| compound | symmetry | theory | proportion of states on the magnetic ions at that gap's poorer edge [%] |
|---|---|---|---|
| Cs2V4O9 | I-42d, No. 122 | r2SCAN+DMFT at 600 K | 86 |